First-principles data

Q: What does r2SCAN meta-GGA give for a-Mo–Ti–Al–Nb (58 at.% Mo, 16 at.% Ti, 14 at.% Al and 12 at.% Nb) (remark: a learned potential made the glass; some cells are partly ordered)?
A: The harmonic heat capacity at 500 K is 0.310 kJ/(kg K) and the harmonic heat capacity at 600 K is 0.312 kJ/(kg K).

Q: What does r²SCAN+rVV10 give for non-crystalline SiTeSe (atomic ratio Si:Te:Se = 30:50:20) (remark: a learned potential made the glass)?
A: The harmonic heat capacity at 100 K is 0.183 kJ/(kg K), the harmonic heat capacity at 150 K is 0.217 kJ/(kg K), the harmonic heat capacity at 200 K is 0.239 kJ/(kg K), the harmonic heat capacity at 250 K is 0.252 kJ/(kg K), the harmonic heat capacity at 300 K is 0.260 kJ/(kg K) and the harmonic heat capacity at 400 K is 0.270 kJ/(kg K).